First-principles data

formula, symmetry, case, functional, result
Ba3Al5, P63/mmc, -, r2SCAN, "ωp 2.38 eV; root-mean-square Fermi velocity 3.70 ×10⁵ m/s; resistivity–mean free path product (ρλ) 35.8 ×10⁻¹⁶ Ω m²; ωp,min 2.18 eV; Drude plasma energy (maximum over directions) 2.74 eV; best-axis ρλ 27.8 ×10⁻¹⁶ Ω m²"
La2RhBi4(100) surface, P-4m2, "terminated by half a layer of LaBi2, with LaRhBi2 beneath", r²SCAN+rVV10, work function φ 4.11 eV
KMo3S3, P63/m, -, r²SCAN+rVV10, bare Drude plasma energy 1.89 eV; lowest principal unscreened plasma frequency 0.04 eV; ħω of the lowest plasmon 0.86 eV; interband absorption onset energy 2.04 eV; photon-energy span of the clear window above the plasmon 1.18 eV; opaque-surface solar absorptance α_sol 64 %
In2B3As4Sb, Cm, -, PBEsol, electronic density of states near the Fermi level (within about 0.2 eV) 0.094 states/eV per atom
Bi3SbSe6, P21/m, -, N12, calculated minimum direct band gap 0.773 eV
KTl2BrF2, P21/m, -, r²SCAN+rVV10 shifted to the HSE06 gap, static index of refraction (electronic only) 1.99; high-frequency dielectric constant ε∞ 3.98; real refractive index (589 nm) 2.09; birefringence in the long-wavelength limit 0.128; birefringence at a wavelength of 589 nm 0.161; Abbe's number 14
PuTcPH2, Cmcm, -, r2SCAN, calculated electronic band gap Eg with SOC included 0.00 eV
CuTi4S8, F-43m, -, r2SCAN, "absorption cross section per particle volume (C_abs/V) for a small sphere immersed in water, 400 to 700 nm 16 μm²/μm³; absorption cross section per particle volume (C_abs/V) for a small sphere immersed in water, 700 to 1350 nm 5.2 μm²/μm³"
V6Ni16Si7, Fm-3m, -, r2SCAN, electron occupation of the 3d subshell per vanadium atom 3.9; V 3d-band center vs. EF (occupied states) -1.66 eV; electron occupation of the 3d subshell per nickel atom 8.9; Ni 3d-band center vs. EF (occupied states) -2.47 eV; electron occupation of the 3p subshell per silicon atom 3.2; Si 3p-band center vs. EF (occupied states) -4.71 eV
Tb3OsO7, Cmcm, -, r2SCAN, formation energy from the elements -3.07 eV per atom
Au4Ag, I4/m, -, r2SCAN, formation energy from the elements -0.05 eV per atom
Mo3SeBr7, P3m1, -, r²SCAN+U+rVV10, calculated Eg^dir 2.40 eV